First-principles data

SrGeOSe₂ in #19, (103) face, terminated by SrO (out of SrO₂Se), with Se, Se, OSe (out of SrO₂Se) and GeSe beneath; r²SCAN; filled surface states above valence top: 0.24 eV; empty surface states below conduction bottom: 0.38 eV; tensile surface stress averaged over directions: 0.3 N/m